Computed values

Within rev-vdW-DF2, InGaAl2P3As (No. 8) is found to have a cell volume V (16 atoms) of 363.5 Å³ and a volume per atom of 22.72 Å³.
Within PET-MAD-S 1.6 (machine-learned potential), Cs2K2ZnP2 (No. 166) is found to have a unit cell volume (hexagonal axes) of 807.5 Å³, a number of atoms in the cell of 21 and a volume per atom of 38.45 Å³.
Within r2SCAN, Ca2Pd2Au (No. 71) is found to have a volume of the unit cell of 215.5 Å³, a number of atoms in the cell of 10 and a volume per atom of 21.55 Å³.
Within PBEsol, RbYTe2 (No. 160) is found to have a unit cell volume (hexagonal axes, Z = 3) of 432.1 Å³.